Simulation summary

Task: estimate the DFT (r2SCAN) result for hexagonal ZrP.
Answer: bulk modulus 142 GPa

Q: What does DFT (r2SCAN) give for V₂NbB₄ (Immm)?
A: The bulk modulus is 291 GPa.

Task: estimate the DFT (r2SCAN) result for PdTiHf₂ (P4/mmm).
Answer: bulk modulus 127 GPa

Q: What does DFT (r2SCAN) give for Co9Si4B2 (I-42m)?
A: The bulk modulus is 238 GPa.

Q: What does r²SCAN+U+rVV10 give for CoCs₂Cl₄ (Pnma)?
A: The bulk modulus is 16 GPa.
Experiment gives CoCs2Cl4 (Pnma) a bulk modulus of 17 GPa.

Task: estimate the DFT (r2SCAN) result for AlV₃ (P4/mmm).
Answer: bulk modulus 139 GPa

Task: estimate the DFT (r2SCAN) result for Co₃Si (P6₃/mmc).
Answer: bulk modulus 217 GPa

Q: What does DFT (r2SCAN) give for AlFeGe (P4/nmm)?
A: The bulk modulus is 89 GPa.

Q: What does r²SCAN+rVV10 give for PtN₂O₆ (P2₁/c)?
A: The bulk modulus is 35 GPa.

Q: What does DFT (r2SCAN) give for ScTi3 (P63/mmc)?
A: The bulk modulus is 88 GPa.

Task: estimate the DFT (r2SCAN) result for VBi₃O₇ (P1̄).
Answer: bulk modulus 36 GPa

Q: What does DFT (r2SCAN) give for SnTa₃P₆O₂₄ (R3)?
A: The bulk modulus is 68 GPa.

Q: What does DFT (r2SCAN) give for Co₇Ti₄Si₆ (Im3̄m)?
A: The bulk modulus is 207 GPa.

Task: estimate the DFT (r2SCAN) result for ZrAg₃Te₄ (Pm).
Answer: bulk modulus 34 GPa

Task: estimate the MACE-MPA-0+D3(BJ) (machine-learned potential) result for Cd₃BeTeSe₃ (R3m).
Answer: bulk modulus 51 GPa

Q: What does r²SCAN+rVV10 give for CdMg₂TeSe₂ (Cc)?
A: The bulk modulus is 47 GPa.